Ga<sub>5</sub>Ni<sub>3</sub>La<sub>2</sub> in Ibam by r²SCAN -> nearest neighbours (Ni–Ga) 2.44 Å, nearest neighbours (La–Ni) 3.09 Å
BiSbTe<sub>2</sub> in P3m1 by r²SCAN+rVV10 -> nearest neighbours (Bi–Sb) 2.98 Å, nearest neighbours (Sb–Te) 3.00 Å, nearest neighbours (Bi–Te) 3.04 Å